Formula	Space group	Theory	Unit-cell volume [Å³]	Number of atoms in the cell
cubic Ge7Si	#215	PBE	186.9	8